According to r²SCAN, MgRhPdZn in F-43m has a unit cell volume (16 atoms) of 227.1 Å³. At the SevenNet-l3i5+D3(BJ) (machine-learned potential) level, InGaN2 in P3m1 shows a unit cell volume of 54.35 Å³ and a number of formula units Z of 1. According to r²SCAN+rVV10, RbLiTlCl3 in P2_1/m has a unit cell volume of 373.6 Å³ and a number of formula units Z of 2. According to SevenNet-0+D3(BJ) (machine-learned potential), BaBeSiO4 in Cm has a unit cell volume (14 atoms) of 193.1 Å³. According to PBE, PrSbTe in P4/nmm has a unit cell volume of 180.4 Å³ and a number of atoms in the cell of 6. According to r²SCAN+rVV10, Al2GeSb2 in P-42m has a unit cell volume of 2229 Å³ and a number of atoms in the cell of 80. At the r²SCAN level, ZnBe3Te4 in P-43m shows a unit cell volume (8 atoms) of 192.9 Å³. According to vdW-DF2, beta-manganese monoboride has a unit cell volume (Z = 4) of 69.76 Å³ and a volume per atom of 8.720 Å³.